Calculated properties

## Ir4Rh [I4/m]
r2SCAN meta-GGA results
DOS at the Fermi level: 0.99 per eV per atom